Simulation summary

Boltzmann equation in PET-MAD, on a structure that the potential relaxed and DFT didn't gives TlCuCd2Sb2S6 (I-42m) (temperature: 300) a relative weight of the Wigner coherence term in κ_lat at 300 K (BTE with an ML interatomic potential) of 35.62 %, a MLIP-BTE ratio of four-phonon to total scattering for heat-conducting modes at T = 300 K of 14.0 %, a κ-weighted median phonon MFP (MLIP, BTE, 300 K) of 5.0 nm, an a-axis lattice thermal conductivity at 300 K (BTE, machine-learned potential) of 0.50 W/(m K), a lattice contribution to the thermal conductivity along b at 300 K (Boltzmann transport, ML interatomic potential) of 0.50 W/(m K) and a c-axis lattice thermal conductivity at 300 K from the Boltzmann transport equation with a machine-learned potential of 0.42 W/(m K).
Boltzmann equation in PET-MAD, on a structure that the potential relaxed and DFT didn't gives Ba3Sc2Te6 (R-3c) (temperature: 300) a relative weight of the Wigner coherence term in κ_lat at 300 K (BTE with an ML interatomic potential) of 16.11 %, a MLIP-BTE ratio of four-phonon to total scattering for heat-conducting modes at T = 300 K of 8.1 %, a κ-weighted median phonon MFP (MLIP, BTE, 300 K) of 13.6 nm, an a-axis lattice thermal conductivity at 300 K (BTE, machine-learned potential) of 0.78 W/(m K), a lattice contribution to the thermal conductivity along b at 300 K (Boltzmann transport, ML interatomic potential) of 0.78 W/(m K) and a c-axis lattice thermal conductivity at 300 K from the Boltzmann transport equation with a machine-learned potential of 1.26 W/(m K).